Compound & Space group & Functional & Result \\
\hline
Li₂YInSeS₃ & #6 & AM05 & cell volume 159.4 Å³; number of atoms in the cell 8; volume per atom 19.92 Å³ \\
ZnAsO₂Br & #1 & HSE06+D3 & cell volume 186.3 Å³; number of atoms in the cell 10 \\
rock-salt TlBr & Fm-3m & PBE & cell volume (8 atoms) 317.1 Å³; volume per atom 39.63 Å³ \\
RaAg₆Se₄ & #139 & r²SCAN & cell volume (22 atoms) 521.8 Å³; volume per atom 23.72 Å³ \\
EuGaPb & #194 & PBEsol & cell volume 317.0 Å³; number of formula units Z 4 \\
Ti₄Nb₄Mo₄CoCu₃ & #215 & PBEsol & cell volume (Z = 1) 240.3 Å³ \\
Rb₂SnI₂Br₄ & #139 & r2SCAN+rVV10 & cell volume 651.8 Å³; number of atoms in the cell 18; volume per atom 36.21 Å³ \\
VNi5 & Cmmm & PBEsol & cell volume 127.5 Å³; number of formula units Z 2; volume per atom 10.62 Å³ \\